## Ca2HgPb (Fm-3m), on the lattice of Ca2HgGe
DFT-r2SCAN results
remark: without LO-TO splitting
highest optical phonon frequency at Γ: 199 1/cm

## Ag3BiTe4 (I-42m, tetragonal)
vdW-DF-cx results
remark: without LO-TO splitting
highest optical phonon frequency at Γ: 153 1/cm

## Cu2InGaS4 (I-42m, tetragonal)
DFT-r2SCAN results
remark: without LO-TO splitting
highest optical phonon frequency at Γ: 361 1/cm

## In4Al2As3Sb3 (P3m1), on the lattice of In4Ga2As3Sb3
PET-MAD-S 1.6 (machine-learned potential) results
remark: without LO-TO splitting
highest optical phonon frequency at Γ: 358 1/cm

## Rb2ZnO2 (I4/mmm, tetragonal)
DFT (LDA) results
remark: without LO-TO splitting
highest optical phonon frequency at Γ: 787 1/cm

## Mo2TiSi3 (Amm2), +1.5% uniaxial strain along [010]
DFT-r2SCAN results
remark: without LO-TO splitting
highest optical phonon frequency at Γ: 399 1/cm

## Sn4Pb (P-3m1, trigonal)
DFT-r2SCAN results
remark: without LO-TO splitting
highest optical phonon frequency at Γ: 90 1/cm

## Sr3Al2As3P (C2, monoclinic), +2.4% strain along [100], no Poisson relaxation
PET-OMat-S (machine-learned potential) results
remark: without LO-TO splitting
highest optical phonon frequency at Γ: 372 1/cm

## YPd (Cmcm, orthorhombic)
BEEF-vdW results
remark: without LO-TO splitting
highest optical phonon frequency at Γ: 163 1/cm

## BaTeSe2 (P4mm), -1% biaxial strain in the (001) plane
DFT-PBEsol results
remark: without LO-TO splitting
highest optical phonon frequency at Γ: 145 1/cm

## CaLaCrTiO6 (Pc, monoclinic)
r2SCAN+U results
remark: without LO-TO splitting
highest optical phonon frequency at Γ: 766 1/cm

## GaBrI2 (P-1, triclinic)
DFT (LDA) results
remark: without LO-TO splitting
highest optical phonon frequency at Γ: 291 1/cm